DFT results

DFT-r2SCAN predicts that ZnCaSrAs2 (Cmc21) has a hole effective mass in the Fröhlich model of 0.48 m₀ and an electron Fröhlich mass of 0.40 m₀.
r2SCAN+rVV10 gives In3Mg2Na3 (P-62m) a net magnetic moment μ of 0.0 μ_B/atom.
HSE06+SOC gives CB electrons in GaMgAgF6 (P-31c) a Seebeck coefficient S at T = 600 K and doping concentration 1e+18 cm⁻³ of -501 uV/K, a Seebeck coefficient S at T = 600 K and doping concentration 1e+19 cm⁻³ of -305 uV/K and a Seebeck coefficient S at T = 600 K and doping concentration 1e+20 cm⁻³ of -132 uV/K.
DFT-r2SCAN predicts that CsNi(CN)2Br (I4/mmm) has a calculated electronic band gap of 1.9 eV.